r2SCAN+rVV10 run on HoYCBr2 (P3m1) finished: distance to the next valence band = 0.00 eV
r2SCAN+rVV10 run on DyYGeCl2 (P3m1) finished: distance to the next valence band = 0.00 eV
r2SCAN+rVV10 run on C14H13Cl2NO4 (P-1) finished: distance to the next valence band = 0.07 eV
DFT-r2SCAN run on BaTa2O6 (P-31m) finished: distance to the next valence band = 0.31 eV